DFT results

At the SevenNet-0 (machine-learned potential) level, AlVLa2O6 in P4/mmm shows a unit cell volume of 117.6 Å³ and a number of atoms in the cell of 10.
According to r2SCAN+rVV10, HgKRbSe in F-43m has a unit cell volume of 514.9 Å³ and a number of atoms in the cell of 16.
At the r2SCAN+rVV10 level, AA-stacked graphite (C) shows a unit cell volume (2 atoms) of 18.52 Å³.
At the GGA-PBE level, SnVN2 in R-3m shows a unit cell volume (hexagonal axes, 12 atoms) of 150.4 Å³.
At the r²SCAN level, LaYAgZn in F-43m shows a unit cell volume (Z = 4) of 406.5 Å³ and a volume per atom of 25.41 Å³.
According to r²SCAN, ordered RbTa0.5Nb0.5O3 in R3m has a unit cell volume (hexagonal axes) of 404.4 Å³ and a number of atoms in the cell of 30.
According to r²SCAN, Co2ScC2 in P-3m1 has a unit cell volume of 50.20 Å³ and a number of atoms in the cell of 5.
At the LDA level, Cu2CaSiTe4 in I-42m shows a unit cell volume of 453.7 Å³ and a number of atoms in the cell of 16.